{"formula": "Pd3Au overlayer on Ru(0001) with an interlayer of Ir", "xc": "RPBE with the computational hydrogen electrode", "η_ORR [V]": 0.461}
{"formula": "tetragonal niobium zirconium nitride (NbZr3N4)", "sg": "No. 123", "xc": "r2SCAN meta-GGA", "density of electronic states g(E) within roughly 0.2 eV on either side of the Fermi level [states/eV per atom]": 0.364}
{"formula": "rhombohedral AlBP2", "sg": "No. 160", "case": "-2% uniaxial strain along [11-20]", "xc": "HSE06 hybrid DFT", "computed band gap Eg [eV]": 0.85}
{"formula": "trigonal rhenium hydride (Re2H)", "sg": "No. 164", "xc": "r2SCAN meta-GGA", "E_form [eV/atom]": 0.02}
{"formula": "fluorite-type PtGa2", "sg": "Fm-3m", "case": "on the lattice of AuGa2", "xc": "DFT (PBEsol)", "computed band gap Eg [eV]": 0.00, "observed": "unstrained PtGa2 (CaF2 type, Fm-3m): band gap = 0 eV (a metal, no gap)"}
{"formula": "rhombohedral scandium aluminum nitride (ScAlN2)", "sg": "No. 166", "case": "-1.6% biaxial strain in the (0001) plane", "xc": "DFT (PBEsol)", "strain along the (0001) plane normal [%]": 0.599}
{"formula": "stishovite (SiO2)", "sg": "P42/mnm", "case": "-2.4% uniaxial strain along [110]", "xc": "DFT (PBEsol)", "harmonic average of the effective mass of holes over crystal directions [m_e]": 1.173, "total energy per atom referenced to zero strain [meV atom⁻¹]": 9.022, "uniaxial stress (+ tensile, − compressive) [GPa]": -15.21}
{"formula": "L10 PdZn", "sg": "P4/mmm", "xc": "DFT (PBE)", "basal-plane ρλ [10⁻¹⁶ Ω m²]": 15.11, "c-axis resistivity–mean free path product [10⁻¹⁶ Ω m²]": 7.493}
{"formula": "KLaTe2", "sg": "R-3m", "xc": "r2SCAN meta-GGA", "E_form [eV/atom]": -1.77}
{"formula": "cubic intermetallic UHfTc2", "sg": "No. 225", "xc": "DFT (PBE)", "E_form [eV/atom]": -0.18}
{"formula": "rhombohedral intermetallic Nb2Mo3", "sg": "No. 166", "xc": "optB88-vdW", "density of electronic states g(E) within roughly 0.2 eV on either side of the Fermi level [states/eV per atom]": 0.600}
{"formula": "hexagonal CuSeCN (copper selenocyanate)", "sg": "No. 186", "xc": "HSE06 hybrid DFT", "computed lowest direct bandgap [eV]": 3.12}